First-principles data

TeO₂ in P2₁/c; a learned potential, harmonic, on a structure that the potential relaxed and DFT didn't; zero-point energy from a machine-learned potential 63.3 meV per atom; harmonic lattice entropy at 298 K from ML force field phonons 68.1 J/(mol K) [observed: TeO2 (P41212): standard entropy = 74.057 J/(mol K) (298 K)]